First-principles data

## rocksalt tin telluride (SnTe) [No. 225]
PBEsol results
linear CTE α_avg (300 K): 18.70 ×10⁻⁶ K⁻¹
Grüneisen coefficient at a temperature of 300 K: 2.021
heat capacity Cp at room temperature: 50.88 J/(mol K)
S_298.15: 100.08 J/(mol K)
experiment: linear thermal expansion coefficient = 21.3 10⁻⁶/K (298 K), heat capacity = 12 cal/(mol K) (NaCl type, 300 K), standard entropy = 98.7 J/(mol K) (298 K)

## B2 nickel monoaluminide (NiAl), pressurized to 7.5 GPa
PET-OMAD-S (machine-learned potential) results
linear CTE α_avg (300 K): 11.63 ×10⁻⁶ K⁻¹
Grüneisen coefficient at a temperature of 300 K: 2.046
heat capacity Cp at room temperature: 44.82 J/(mol K)
S_298.15: 48.90 J/(mol K)
experiment: NiAl (Pm-3m) at ambient pressure: linear thermal expansion coefficient = 15 10⁻⁶/K, heat capacity = 10.984 cal/(mol K) (298 K); NiAl (cubic, Pm-3m) at ambient pressure: standard entropy = 54.1 J/(mol K) (298 K)